Calculated properties

Compound, Symmetry, System, Method, Remark, Result
Ta5W, Cmmm, "neutral point defect Ta_W, in the tantalum-rich limit, using a cell of 24 atoms", r²SCAN+SOC, doubtful: it includes the strain energy of another functional's geometry, defect formation energy 0.04 eV
LaAg2Sn, Fm-3m, -, r²SCAN, -, mean Bader effective charge QB of La 1.45 e; mean Bader effective charge QB of Ag -0.54 e; mean Bader effective charge QB of Sn -0.37 e
Ba2ZrPbO6, I4/m, -, PBEsol, doubtful, hole effective mass (harmonic mean over directions) 2.670 m₀
Ag2Al2Te3S, C2, point defect Mg_Al, r²SCAN+rVV10 with HSE06 band edges, -, number of singly occupied orbitals in the 0 charge state 1; number of singly occupied orbitals in the -1 charge state 0.00
3R-AgInO2, -, electron carriers, r²SCAN with spin–orbit coupling, "The undoped crystal's own electrons and holes change the coefficient by 10 μV/K or more up to 10¹⁹ per cm³ at 900 K, and the second set's often at heavier doping and lower temperature too. Those values hang on the gap, and on giving electrons and holes the same relaxation time. r2SCAN usually makes a gap too narrow. HSE06 gives these bands a gap of 1.61 eV", S at carrier concentration 1e+18 cm⁻³ and T = 600 K -432 μV/K; S at carrier concentration 1e+19 cm⁻³ and T = 600 K -247 μV/K; S at carrier concentration 1e+20 cm⁻³ and T = 600 K -90 μV/K
trirutile Bi2MgO6, -, electron carriers, r²SCAN with spin–orbit coupling, "The undoped crystal's own electrons and holes change the coefficient by 10 μV/K or more up to 10¹⁸ per cm³ at 300 K, up to 10¹⁹ at 600 K and up to 10¹⁹ at 900 K, and the second set's often at heavier doping and lower temperature too. Those values hang on the gap, and on giving electrons and holes the same relaxation time. r2SCAN usually makes a gap too narrow. HSE06 gives these bands a gap of 1.09 eV", peak thermoelectric power factor per relaxation time at room temperature 1.7 ×10¹⁰ W/(m K² s); peak thermoelectric power factor per relaxation time at 600 K 4.4 ×10¹⁰ W/(m K² s); peak thermoelectric power factor per relaxation time at 900 K 7.8 ×10¹⁰ W/(m K² s)
BaAl2Ge2, I4/mmm, -, r²SCAN, -, nearest-neighbour Al–Ge distance 2.58 Å; nearest-neighbour Ba–Ge distance 3.50 Å
ordered FeTe1.5S0.5, Pm, -, r²SCAN, -, incompressibility 42 GPa
CdHg4Se3STe, C2221, under biaxial strain of -1% in the (010) plane, PBEsol, -, E_strained − E_unstrained 0.770 meV atom⁻¹; half-trace of the in-plane stress tensor (compression negative) -0.428 GPa
Sn4AsTeSe2, P2/m, -, r²SCAN+rVV10, -, centre of gravity of the occupied Se 4p states with respect to the Fermi energy -3.28 eV
CaNiAs, P-6m2, -, r²SCAN, -, incompressibility 82 GPa
Ca3Pd8Cu, R3m, -, r²SCAN, -, plasma frequency 3.44 eV; rms Fermi velocity ⟨v_F²⟩^(1/2) 3.86 ×10⁵ m/s; bulk resistivity × electron mean free path 17.2 ×10⁻¹⁶ Ω m²; smallest intraband plasma frequency 3.09 eV; Drude plasma energy (maximum over directions) 3.60 eV; ρ × λ (best axis) 16.1 ×10⁻¹⁶ Ω m²
VSn3S6Se2, Cm, "neutral point defect Vac_Sn (next to 4 S and 2 Se), 24-atom supercell, referenced to the pure elements", r²SCAN+D3(BJ)-ATM, doubtful: it includes the strain energy of another functional's geometry, defect formation energy 3.63 eV
YMn6Ge6, P6/mmm, -, r²SCAN, -, average QTAIM atomic volume of Y 13.9 Å³; average QTAIM atomic volume of Mn 11.8 Å³; average QTAIM atomic volume of Ge 17.4 Å³
Cs2TlIrF6, Fm-3m, -, r²SCAN shifted to the HSE06 gap with spin–orbit coupling, -, photon energy at which the direct absorption coefficient reaches 10 μm⁻¹ 6.18 eV; direct absorption coefficient at 589 nm 0.00 per μm; photovoltaic efficiency limit of a 0.5 μm film from direct optical transitions 0.2 %
AgAuSn4, I-4m2, -, r²SCAN, -, quadrupole asymmetry parameter for silver 0.00
RbBaScSi3O9, P21/c, "point defect P_Si, site 4e, (x, y, z) = (0.37, 0.74, 0.06), μ limit with the lowest defect E_form", r²SCAN with HSE06 band edges, -, midgap formation energy -0.01 eV
NaBaSc(BO3)2, R-3, -, r²SCAN, -, in-plane (ab) hole effective mass 1.4 m₀
Sr3Sc2In9, Immm, -, r²SCAN, -, n(Sc 3d) per atom summed over filled states 1.8; centre of gravity of the occupied Sc 3d states with respect to the Fermi energy -1.26 eV; n(In 5s) per atom summed over filled states 1.2; centre of gravity of the occupied In 5s states with respect to the Fermi energy -5.70 eV; n(In 5p) per atom summed over filled states 2.4; centre of gravity of the occupied In 5p states with respect to the Fermi energy -2.46 eV
TlDySe2, R-3m, -, r²SCAN+rVV10 and r²SCAN, -, electron–LO-phonon coupling constant αe 1.93; Eb (electron polaron) 39 meV; polaron effective mass m*p (electron) 0.92 m₀; hole–LO-phonon Fröhlich coupling αh 1.22; binding energy of the hole polaron 25 meV; hole-polaron mass m_pol 0.33 m₀
LiLa2HO3(101), Immm, "terminated by half a layer of LiO over O, from the bulk band edges", r²SCAN, -, E_vac − E_CBM 2.26 eV
Tl2SeCl4Br2, I4/mmm, -, HSE06, -, heat of formation -0.62 eV atom⁻¹
DyOF, R-3m, electron carriers, HSE06, -, S at carrier concentration 1e+18 cm⁻³ and T = 300 K -658 μV/K; S at carrier concentration 1e+19 cm⁻³ and T = 300 K -460 μV/K; S at carrier concentration 1e+20 cm⁻³ and T = 300 K -262 μV/K; S at carrier concentration 1e+21 cm⁻³ and T = 300 K -76 μV/K
Pd6AuSn, P4/mmm, -, r²SCAN, -, interband ε2 at 0.5 eV 92; interband ε2 at 0.75 eV 54; interband ε2 at 1 eV 31; interband ε2 at 1.25 eV 25; interband ε2 at 1.5 eV 22; interband ε2 at 2 eV 17